First-principles data

Task: estimate the diffusion Monte Carlo on cohesion (with LDA's fixed nodes) result for magnesium metasilicate ilmenite.
Answer: DMC cohesive energy 5.93 eV per atom

Task: estimate the diffusion Monte Carlo on cohesion (with LDA's fixed nodes) result for cubic cesium perchlorate (F-43m, No. 216).
Answer: DMC cohesive energy 2.82 eV per atom

Task: estimate the diffusion Monte Carlo on cohesion (with LDA's fixed nodes) result for orthorhombic MgP2 (Pna2_1, No. 33).
Answer: DMC cohesive energy 3.20 eV per atom